DFT results

Formula  Space group  Functional  Result  measured
Ba8Sc2Cr4Hf5Ge2V2O20  P4/mmm  DFT (r2SCAN)  volumetric mass density 7.05 g/cm³; energy relative to competing phases 47 meV per atom; cohesive energy of the solid 6.21 eV atom⁻¹; electronic DOS g(EF) 0.11 per eV per atom  -
δ-strontium metasilicate  -  DFT (r2SCAN)  volumetric mass density 3.84 g/cm³; energy relative to competing phases 16 meV per atom; cohesive energy of the solid 6.25 eV atom⁻¹  SrSiO3 (hexagonal SrSiO3): density 3.65 g/cm³ (single crystal)